Computed values

We ran r²SCAN+rVV10 on a fcc Cu(110)/cubic In<sub>2</sub>O<sub>3</sub>(110) junction (remark: this method failed a lab check: work of separation) and found that its work of separation is 2.05 J m⁻².
We ran r²SCAN+rVV10 on a matlockite-type BaHCl(001)/PuBr3-type DyCl<sub>3</sub>(001) junction and found that its work of separation is 0.15 J m⁻², its closest atomic contact across the interface is 3.18 angstrom and its interfacial dipole is 0.28 eV.
We ran r²SCAN+rVV10 on a cubic SrO(100)/cubic PbSe(110) junction and found that its work of separation is 0.54 J m⁻², its closest atomic contact across the interface is 2.33 angstrom and its interfacial dipole is -1.32 eV.
We ran r²SCAN+rVV10 on P4/nmm BaHCl(101) on Cmm2 V2MoO8(010) and found that its work of separation is 0.65 J m⁻², its closest atomic contact across the interface is 1.64 angstrom and its interfacial dipole is -0.92 eV.